Calculated properties

1. tetragonal beryllium arsenide (Be3As2) (space group P-4m2, tetragonal): r2SCAN magnetic moment 0.00 μB per formula unit
2. monoclinic Y2TlRb3O6 (space group C2/m, monoclinic): r2SCAN magnetic moment 0.00 μB per formula unit
3. EuRe2Si2 (space group I4/mmm): r2SCAN total magnetic moment per formula unit 6.67 μB
4. tetragonal AlFe2Ge (space group I4/mmm, tetragonal): vdW-DF2 M_tot 0.08 μB per formula unit
5. BaHoAgS3 (space group C2/m): HSE06 (remark: 4f moments left out) magnetic moment 0.00 μB per formula unit
6. monoclinic MgAuSe2O6 (space group C2/m, monoclinic): r2SCAN magnetic moment per formula unit 0.00 μB
7. rhombohedral ZnNi2Mn (space group R-3m, rhombohedral): r2SCAN (remark: not the ground state) net magnetic moment 0.00 μB/formula unit
8. PbHfO3 (space group I4/m): r2SCAN total magnetic moment 0.00 μB per formula unit
9. ScMg2Zn (space group F-43m): r2SCAN net magnetic moment 0.00 μB/formula unit
10. monoclinic FeNiHTeO6 (space group P21, monoclinic): r2SCANh magnetic moment per formula unit 0.00 μB
11. monoclinic PdCoCs2O4 (space group C2/m, monoclinic): r2SCAN+U+rVV10 magnetic moment 0.00 μB/formula unit
12. cubic CrMoWTi (space group F-43m, cubic): r2SCAN total spin moment per formula unit 0.00 μB
13. double perovskite MoZnBa2O6: r2SCAN magnetic moment 0.00 μB/formula unit
14. Ti8N2H (space group C2/m): r2SCAN total spin moment 0.00 μB/formula unit
15. trigonal ZnCoCa2O2Se2 (space group P3m1, trigonal): PBEsol (remark: not the ground state) total magnetic moment per formula unit 2.78 μB
16. cubic CoHfSi (space group F-43m, cubic): LDA (remark: another spin order may be lower) total magnetic moment 0.52 μB per formula unit